DFT results

crystal	space group	system	method	result
BaCaTe2	R-3m	at 300 K	r2SCAN+rVV10	cubic forces at classical thermal displacements percent of harmonic 20; four phonon percent of heat carrying phonons scattering 11; tunnelling percent of conductivity 2
LaPtAuSn₂	P4/nmm, tetragonal	119Sn Mössbauer resonance	DFT-r2SCAN	mean isomer shift against CaSnO3 or SnO2 1.65 mm/s